Simulation summary

1. Ba1 Pt4 Sn12 [Im-3, no. 204]: DFT (r2SCAN) volume of the conventional unit cell (Z = 2) 859.9 Å³
2. Be1 Cd1 P4 Si2 [I-4, no. 82]: PBEsol+D3 volume of the conventional unit cell (Z = 2) 293.5 Å³
3. Li3 P1 S1 Se3 [Cm, no. 8]: DFT (r2SCAN) volume of the conventional unit cell (Z = 2) 353.7 Å³
4. spinel CuV2S4: LAK volume of the conventional unit cell 1002 Å³, number of formula units Z 8